PdGeS₃ [C2/m], H interstitial defect (Hᵢ) by DFT-HSE06 -> ε(1+/1−) − Ev 1.94 eV, Ec − ε(1+/1−) 0.28 eV
half-Heusler ScPdSb, Ge-for-Sb substitution (GeSb) by DFT-HSE06 -> acceptor ionization energy (0/1−) 0.02 eV, Ec − ε(0/1−) 0.45 eV
monoclinic zirconia [P2₁/c], Nb-for-Zr substitution (NbZr) by r2SCAN with HSE06 band edges -> acceptor ionization energy (0/1−) 4.29 eV
Lu3Ga5O12 [Ia-3d], interstitial Ga by r2SCAN with HSE06 band edges -> ε(1+/0) − Ev 5.18 eV, donor ionization energy (1+/0) 0.02 eV
MgGa₄O₇ [C2/c], Mg-on-Ga antisite defect (MgGa), site 8f at 0.12 0.44 0.71 by r2SCAN with HSE06 band edges -> acceptor ionization energy (0/1−) 1.70 eV, Ec − ε(0/1−) 2.80 eV
Cs2SO4 [Pnma], Cs vacancy, site 4c at 0.33 0.25 0.91 by r2SCAN with HSE06 band edges (remark: further charges may be stable) -> acceptor ionization energy (0/1−) 1.59 eV, Ec − ε(0/1−) 5.43 eV
Bi2TeO6 [P21/c], Bi vacancy by r2SCAN with HSE06 band edges -> ε(2−/3−) − Ev 2.05 eV, Ec − ε(2−/3−) 2.86 eV
CdSbS₂Cl [Pnma], Te-for-Sb substitution (TeSb) by DFT-HSE06 (remark: further charges may be stable) -> ε(1+/1−) − Ev 1.54 eV, Ec − ε(1+/1−) 0.87 eV
CaMg(AsO4)F [C2/c], Cl on O's site, site 8f at 0.18 0.44 0.92 by DFT-HSE06 -> ε(1+/1−) − Ev 4.17 eV, Ec − ε(1+/1−) 2.15 eV
Mg₂Cd₃TeS₄ [I4̄m2], N-for-Te substitution (NTe) by r2SCAN+rVV10 with HSE06 band edges (remark: further charges may be stable) -> acceptor ionization energy (0/1−) 0.30 eV, Ec − ε(0/1−) 1.47 eV
zincblende SiGe, B–vacancy complex (BSi–VSi), an ordered alloy by DFT-HSE06 (remark: B_Si–v_Si(-3) can rearrange into a lower defect; B_Si–v_Si can rearrange into a lower defect) -> ε(2−/3−) − Ev 1.00 eV, Ec − ε(2−/3−) 0.09 eV
BaCaGa₄O₈ [Imm2], O vacancy (VO), site 4d at 0 0.33 0.08 by r2SCAN with HSE06 band edges (remark: further charges may be stable) -> ε(2+/0) − Ev 2.59 eV, Ec − ε(2+/0) 2.34 eV
Mg2GeSiN4 [Pmn21], Sb on Ge's site by r2SCAN with HSE06 band edges -> ε(1+/0) − Ev 2.89 eV, donor ionization energy (1+/0) 1.08 eV, acceptor ionization energy (0/1−) 3.23 eV, Ec − ε(0/1−) 0.73 eV
bismuth scandate (BiScO₃) [C2/c], Bi-on-Sc antisite defect (BiSc), site 4c at 0.25 0.25 0 by DFT-HSE06 (remark: further charges may be stable) -> ε(2+/0) − Ev 1.79 eV, Ec − ε(2+/0) 2.10 eV
Nb₂Se₉ [P1̄], H interstitial defect (Hᵢ) by DFT-HSE06 -> acceptor ionization energy (0/1−) 0.56 eV, Ec − ε(0/1−) 0.92 eV
beta-gallium(III) selenide, Ce-for-Ga substitution (CeGa), site 4a at 0.03 0.25 0.5 by r2SCAN with HSE06 band edges -> ε(1+/0) − Ev 0.49 eV, donor ionization energy (1+/0) 1.62 eV
fergusonite lutetium tantalate [C2/c], Lu self-interstitial (Luᵢ) by DFT-HSE06 -> ε(3+/2+) − Ev 3.91 eV, Ec − ε(3+/2+) 1.81 eV, ε(2+/1+) − Ev 4.23 eV, Ec − ε(2+/1+) 1.49 eV, ε(1+/0) − Ev 4.66 eV, donor ionization energy (1+/0) 1.06 eV
amorphous Ta2O5, C on O's site, mean over sites by DFT-HSE06 (remark: this method failed its lab check; a learned potential made the glass) -> ε(0/2−) − Ev 3.41 eV, Ec − ε(0/2−) 1.47 eV, ε(2+/2−) − Ev 3.40 eV, Ec − ε(2+/2−) 1.48 eV
La₃SbS₆ [Cmc2₁], S vacancy (VS), site 8b at 0.16 0.24 0.78 by DD-RSH-CAM (remark: further charges may be stable) -> ε(2+/0) − Ev 1.12 eV, Ec − ε(2+/0) 1.07 eV
cordierite (Mg₂Al₄Si₅O₁₈), Mg vacancy (VMg) by DD-RSH-CAM -> ε(1−/2−) − Ev 4.24 eV, Ec − ε(1−/2−) 5.64 eV
Al₈SbAs₇ [F4̄3m], Sb self-interstitial (Sbᵢ) by DFT-HSE06 -> ε(3+/1+) − Ev 0.11 eV, Ec − ε(3+/1+) 1.58 eV
Ca₃Al₂Si₃O₁₂ [Ia3̄d], Ti-for-Al substitution (TiAl) by DFT-HSE06 -> ε(1+/0) − Ev 3.60 eV, donor ionization energy (1+/0) 3.46 eV, acceptor ionization energy (0/1−) 6.12 eV, Ec − ε(0/1−) 0.95 eV
tetragonal lead titanate, Bi-for-Pb substitution (BiPb) by DFT-HSE06 (remark: further charges may be stable) -> ε(1+/0) − Ev 2.63 eV, donor ionization energy (1+/0) 0.49 eV
SrWON₂ [P1], Ce-for-Sr substitution (CeSr), site 1a at 0.74 0.77 0.75 by DFT-HSE06 (remark: further charges may be stable) -> ε(2+/1+) − Ev 0.42 eV, Ec − ε(2+/1+) 0.99 eV
β-Si3N4 [P63/m], Si on N's site next to Ti on Si's site by DFT-r2SCAN (remark: some electrons of Si_N–Ti_Si(-3) may be the host's own) -> ε(2−/3−) − Ev 4.74 eV
pyrite-type PtP2 [Pa-3], P vacancy by r2SCAN with HSE06 band edges -> ε(2−/3−) − Ev 1.44 eV, Ec − ε(2−/3−) 0.24 eV
α-V2O5 [Pmmn], O vacancy, site 4e at 0.25 0.1 0.49 by r2SCAN+rVV10 with HSE06 band edges (remark: further charges may be stable) -> ε(2+/1+) − Ev 2.47 eV, Ec − ε(2+/1+) 0.79 eV
Na5Nd4Si4O16F [I-4], Al on Si's site by DFT-HSE06 (remark: 4f levels left out) -> acceptor ionization energy (0/1−) 1.19 eV, Ec − ε(0/1−) 5.13 eV
CdAlSbTe [R3m], Te-on-Sb antisite defect (TeSb) by r2SCAN+rVV10 with HSE06 band edges -> ε(1+/0) − Ev 1.76 eV, donor ionization energy (1+/0) 0.01 eV
DyPS₄ [I4₁/acd], Ca-for-Dy substitution (CaDy), site 8a at 0 0.25 0.38 by DFT-HSE06 (remark: further charges may be stable; 4f levels left out) -> ε(1+/1−) − Ev 0.36 eV, Ec − ε(1+/1−) 2.84 eV
Zn₂Ge₂As₃P [C2], Li-for-Zn substitution (LiZn) by DD-RSH-CAM -> acceptor ionization energy (0/1−) 0.02 eV, Ec − ε(0/1−) 1.45 eV
BaCu₂GeS₄ [P3₁21], Cu-on-Ge antisite defect (CuGe) by r2SCAN with HSE06 band edges -> ε(2−/3−) − Ev 2.27 eV, Ec − ε(2−/3−) 0.12 eV